cubic La2Hf2O7(110) on a cubic C(110) substrate
functional: r²SCAN+rVV10
shortest interatomic distance across the interface: 1.38 Å

Nb2Se3/Cd2SeTe(110) interface
functional: r²SCAN with HSE06 band edges
remark: this method failed its lab check
electron barrier height: 0.32 eV
hole barrier height: 0.78 eV

Pd2PtAu9 in #123
functional: DFT (r2SCAN)
ε_2^inter(0.5 eV): 6.1
ε_2^inter(0.75 eV): 5.3
ε_2^inter(1 eV): 15
ε_2^inter(1.25 eV): 20
ε_2^inter(1.5 eV): 19
ε_2^inter(2 eV): 13

Mg3Nb2O8 in #64, (010) surface, outermost layer half a layer of MgO2, subsurface 2 O
functional: DFT (r2SCAN)
vertical relaxation of surface magnesium (negative towards the centre of the slab): -0.28 Å

SrZn2Ge2 in #139
functional: DFT (r2SCAN)
Drude plasma frequency: 3.50 eV
rms Fermi velocity ⟨v_F²⟩^(1/2): 7.55 ×10⁵ m/s
ρ·λ: 32.5 ×10⁻¹⁶ Ω m²
smallest intraband plasma frequency: 2.87 eV
largest intraband plasma frequency: 3.77 eV
resistivity scaling figure of merit ρλ for the best axis: 29.5 ×10⁻¹⁶ Ω m²

NaMnInBr4 in #11
functional: r²SCAN+U+rVV10 shifted to the HSE06 gap
refractive index n along [010] at λ = 589 nm: 1.98
real part of the refractive index at 589 nm with the electric field 5° off the a axis: 2.03
n(589 nm) nearly ⊥ ab: 2.10

La6ZnGe2S14 in P3, holes
functional: HSE06 with spin–orbit coupling
absolute Seebeck coefficient S(T = 300 K) at doping level N = 1e+18 cm⁻³: 489 μV/K
absolute Seebeck coefficient S(T = 300 K) at doping level N = 1e+19 cm⁻³: 295 μV/K
absolute Seebeck coefficient S(T = 300 K) at doping level N = 1e+20 cm⁻³: 135 μV/K
absolute Seebeck coefficient S(T = 300 K) at doping level N = 1e+21 cm⁻³: 60 μV/K

KNa2Au3P2 in R-3m
functional: DFT-PBEsol
bulk modulus B_0: 36 GPa

CaAl2Si2-type BaMg2As2
functional: DFT (r2SCAN)
mass per unit volume: 4.13 g cm⁻³
energy above the convex hull of competing phases: -123 meV per atom
atomization energy per atom: 3.39 eV atom⁻¹

SrLa2YS4 in P2/m
functional: DFT (r2SCAN)
zz component of the Sr electric-field-gradient tensor in its principal axis system: -0.98 ×10²¹ V/m²
η_Q(Sr): 0.29
size of the Sr NMR quadrupolar coupling C_Q: 7.26 MHz
highest nuclear quadrupole resonance frequency of strontium: 1.20 MHz
zz component of the Y electric-field-gradient tensor in its principal axis system: 0.53 ×10²¹ V/m²
η_Q(Y): 0.56

CrTiN2 in #166
functional: r²SCAN+U
volume: 9.3 Å^3/atom

CaLa2SnC in P4/mmm
functional: DFT (r2SCAN)
bulk modulus B_0: 61 GPa

Co6Ni3Cu in Amm2
functional: DFT (r2SCAN)
a: 4.033 Å
b-axis lattice constant: 12.32 Å
c-axis lattice parameter: 4.318 Å
mass per unit volume: 9.184 g cm⁻³
mean nearest-neighbor separation: 2.445 Å
minimum nearest-neighbour distance: 2.438 Å

C8H19N3O2SSn2 in #2
functional: r²SCAN+rVV10
volume: 10.3 Å^3/atom

distrontium stannate (Sr2SnO4) in #64
functional: LDA+U
ε(0): 20.7

Ba5CaTe6 in #12
functional: r²SCAN+rVV10
root-mean-square displacement of tellurium atoms along a at 298 K: 0.116 Å
root-mean-square displacement of tellurium atoms along b at 298 K: 0.115 Å
u_rms of Te along c at 298 K: 0.116 Å